DFT results

Within r²SCAN+rVV10, a random substitutional alloy of MgTe1−xSex (x = 0.511) in No. 216 is found to have a mean nearest neighbour distances (Mg–Te) of 2.77 Å and a mean nearest neighbour distances (Mg–Se) of 2.59 Å.
A random substitutional alloy of MnAl1−xGax (x = 0.25) in No. 123 was studied in r2SCAN meta-GGA, where its mean nearest neighbour distances (Mn–Al) equals 2.67 Å, its mean nearest neighbour distances (Mn–Ga) equals 2.67 Å, its mean nearest neighbour distances (Al–Al) equals 2.77 Å, its mean nearest neighbour distances (Al–Ga) equals 2.78 Å and its mean nearest neighbour distances (Ga–Ga) equals 2.82 Å.
A random alloy of Ni0.5Mg0.5Ta2O6 in P42/mnm was studied in r²SCAN+U, where its mean nearest neighbour distances (Ni–O) equals 2.09 Å and its mean nearest neighbour distances (Mg–O) equals 2.09 Å.
Within r2SCAN meta-GGA, a random substitutional alloy of Sr2Ru0.733Rh0.267O4 in No. 139 is found to have a mean nearest neighbour distances (Ru–O) of 1.97 Å and a mean nearest neighbour distances (Rh–O) of 2.02 Å.
A random substitutional alloy of NbxHf1−xB2 (x = 0.25) in No. 191 was studied in r2SCAN meta-GGA, where its mean nearest neighbour distances (Nb–B) equals 2.49 Å and its mean nearest neighbour distances (Hf–B) equals 2.49 Å.
Within r2SCAN meta-GGA, a random substitutional alloy of Cu2ZnSn0.25Ge0.75S4 in No. 82 is found to have a mean nearest neighbour distances (Sn–S) of 2.42 Å and a mean nearest neighbour distances (Ge–S) of 2.26 Å.
Within r2SCAN meta-GGA, a random substitutional alloy of CuAlxIn1−xS2 (x = 0.875) in No. 122 is found to have a mean nearest neighbour distances (Al–S) of 2.27 Å and a mean nearest neighbour distances (In–S) of 2.46 Å.
A random substitutional alloy of FePdMnAl in No. 107 was studied in r2SCAN meta-GGA, where its mean nearest neighbour distances (Fe–Fe) equals 2.98 Å, its mean nearest neighbour distances (Fe–Pd) equals 3.04 Å, its mean nearest neighbour distances (Fe–Mn) equals 2.58 Å, its mean nearest neighbour distances (Fe–Al) equals 2.60 Å, its mean nearest neighbour distances (Pd–Pd) equals 3.01 Å and its mean nearest neighbour distances (Pd–Mn) equals 2.64 Å.